Simulation summary

1. orthorhombic Ag2ZnGa (space group Imm2, #44): r2SCAN ρ 8.97 g/cm³, energy above the convex hull of competing phases 30 meV per atom, E_coh per atom 2.52 eV atom⁻¹, DOS at the Fermi level 0.25 per eV per atom
2. orthorhombic Sr2Au (space group Pnnm, #58): r2SCAN ρ 4.95 g/cm³, energy above the convex hull of competing phases 2 meV per atom, E_coh per atom 2.93 eV atom⁻¹, DOS at the Fermi level 0.55 per eV per atom
3. triclinic RbSnAlF6 (space group P1, #1): PBEsol ρ 3.996 g/cm³, average nearest-neighbor distance 1.971 Å, b-axis lattice constant 5.491 Å, lattice constant c 5.546 Å, average nearest-neighbor distance at the 9-coordinate Rb site 2.949 Å
4. rhombohedral Cd5Te4S (space group R3m, #160): r²SCAN+rVV10 ρ 5.63 g/cm³, energy above the convex hull of competing phases 31 meV per atom, E_coh per atom 2.51 eV atom⁻¹